Computed values

Nb3VS6Se2 [P3m1] / rVV10 / volume of the unit cell (12 atoms): 244.1 Å³
γ-triphosphorus pentanitride [Imm2] / r2SCAN / volume of the unit cell (16 atoms): 148.9 Å³
In2TeSe [P-6m2] / PET-OMAD-S+D3(BJ) (machine-learned potential) / volume of the unit cell: 482.7 Å³ / number of atoms in the cell: 16
Sr3Ca2(PO4)3F [P1] / r2SCAN / volume of the unit cell: 565.7 Å³ / number of formula units Z: 2 / volume per atom: 13.47 Å³
BiVO4 (bismuth vanadate) [Pbcn] / PBEsol / volume of the unit cell: 314.8 Å³ / number of atoms in the cell: 24
HoY3Fe4Ge8O28 [P1] / PBEsol / volume of the unit cell (Z = 1): 541.6 Å³
Be2Am2GeO7 [P-42_1m] / r2SCAN / volume of the unit cell (24 atoms): 280.1 Å³
Th2NBiO [P3m1] / LDA / volume of the unit cell: 105.8 Å³ / number of atoms in the cell: 5 / volume per atom: 21.16 Å³
InAlPAs [Cm] / HSE06 / volume of the unit cell: 386.6 Å³ / number of atoms in the cell: 16 / volume per atom: 24.16 Å³
Pb3HfSnO7 [I4mm] / PBEsol / volume of the unit cell: 353.1 Å³ / number of formula units Z: 2
Y2ScGaN4 [Pmm2] / r2SCAN / volume of the unit cell: 101.3 Å³ / number of formula units Z: 1
Sr2CaHf2O7 [I4mm] / PBE / volume of the unit cell (24 atoms): 351.3 Å³ / volume per atom: 14.64 Å³
Cr2MnC [Cmcm] / r2SCAN / volume of the unit cell (Z = 4): 163.2 Å³
Sc5AlN6 [R3] / PBEsol (remark: doubtful) / volume of the unit cell (hexagonal axes): 455.2 Å³ / number of atoms in the cell: 36
CdSnSTe [Cm] / OFR2 / volume of the unit cell (32 atoms): 813.5 Å³
SnPb3F12 [P4/mmm] / r2SCAN / volume of the unit cell (16 atoms): 355.1 Å³
AlB2N3 [P-6m2] / PBE+D3(BJ) / volume of the unit cell: 128.2 Å³ / number of formula units Z: 2
ZnTe [F-43m] / r2SCAN / volume of the unit cell (8 atoms): 228.6 Å³ / volume per atom: 28.58 Å³
HfZr3N4 [Pmmm] / PET-MAD-S 1.6 (machine-learned potential) / volume of the unit cell: 96.30 Å³ / number of formula units Z: 1
Tl2TeCl4Br2 [I4/mmm] / r2SCAN / volume of the unit cell (Z = 2): 549.3 Å³ / volume per atom: 30.52 Å³
Cs2HgCl4 (cesium tetrachloromercurate) [Ama2] / r2SCAN+rVV10 / volume of the unit cell (28 atoms): 1045 Å³ / volume per atom: 37.32 Å³
B2 TaRu [Pm-3m] / PBE / volume of the unit cell: 31.95 Å³ / number of atoms in the cell: 2
K3Sc2AlSb3H3 [R3] / MS1 / volume of the unit cell (hexagonal axes, 36 atoms): 1051 Å³
Cs2ZrCl6 (cesium zirconium chloride) [Fm-3m] / PBEsol / volume of the unit cell (36 atoms): 1129 Å³ / volume per atom: 31.36 Å³
LaIn2BiTe4 [P2/m] / BEEF-vdW / volume of the unit cell (8 atoms): 303.2 Å³
GdO2 [C2/m] / SevenNet-l3i5 (machine-learned potential) / volume of the unit cell (Z = 4): 165.3 Å³
LuScIn2N4 [Cm] / LAK / volume of the unit cell: 206.0 Å³ / number of formula units Z: 2
Al2Se2BrCl [Cm] / r2SCAN+rVV10 / volume of the unit cell (12 atoms): 325.2 Å³
InGaSbAs3 [P3m1] / PBE / volume of the unit cell: 171.9 Å³ / number of formula units Z: 1 / volume per atom: 28.66 Å³
Ta2V3C2N3 [P3m1] / SevenNet-l3i5 (machine-learned potential) / volume of the unit cell: 99.45 Å³ / number of formula units Z: 1
LaAlO3 (lanthanum aluminate) [P3m1] / PBE / volume of the unit cell: 69.03 Å³ / number of formula units Z: 1 / volume per atom: 13.81 Å³
Ag3Co2Br8 [C2/m] / r2SCAN+U+rVV10 / volume of the unit cell: 691.9 Å³ / number of atoms in the cell: 26 / volume per atom: 26.61 Å³